Simulation summary

When Ru2RhGa3 [P4/mmm] is calculated with r²SCAN, the ħω_p is 5.92 eV, the Fermi-surface rms average of v_F is 5.48 ×10⁵ m/s, the product of resistivity and mean free path is 9.34 ×10⁻¹⁶ Ω m², the lowest plasma frequency ω_p is 5.09 eV, the Drude plasma energy (maximum over directions) is 6.30 eV and the resistivity–mean free path product along the best axis is 8.16 ×10⁻¹⁶ Ω m².
We ran HSE06 on copper cadmium gallium telluride (CuCd2GaTe4) [No. 121] and found that its theoretical VBM–CBM gap is 1.33 eV.
When silver beryllium aluminum telluride (AgBe2AlTe4) [No. 82] is calculated with r²SCAN+rVV10, the magnetic moment per atom is 0.00 μB/atom.
When Hf8In2C3N3 [No. 164] is calculated with r²SCAN, the unscreened Drude ħω_p is 2.85 eV, the lowest principal unscreened plasma frequency is 1.98 eV, the lowest plasmon frequency is 16.88 eV, the percentage of solar radiation absorbed by an opaque slab is 44 %, the visible light transmittance of a 10 nm film is 23 % and the width of the hyperbolic region is 0.00 eV.